Ca2FeMo3O12 in C2/c; harmonic phonons (r²SCAN+U, with PBEsol+U's Born charges); r2SCAN+U vibrational entropy S_vib at 298 K 378 J/(mol K); wavenumber of the softest cell-doubling mode from r²SCAN+U (negative when imaginary) 32 1/cm; first phononic bandgap edge ratio f_upper/f_lower from r2SCAN+U (1 when there is no gap) 1.63; highest Γ-point phonon frequency without LO-TO splitting (r2SCAN+U) 899 1/cm; lowest ω_opt(Γ) (r2SCAN+U, < 0 if imaginary) 61 1/cm; average vibrational frequency from r2SCAN with a Hubbard U correction 372 1/cm